Simulation summary

Cr3GaN (P-4m2) was studied in DFT (r2SCAN), where its mean atomic volume equals 12.5 Å³ per atom.
CsPSSe2 (Immm) (uniaxial [100] strain of +1.6%) was studied in r²SCAN+SOC, where its mean atomic volume equals 34.5 Å³ per atom.
Within MACE-MPA-0 (machine-learned potential), CdK2Ge (Cmcm) is found to have a mean atomic volume of 34.1 Å³ per atom.
Cd5Hg3S5Se3 (P3m1) was studied in DFT-PBEsol, where its mean atomic volume equals 26.2 Å³ per atom.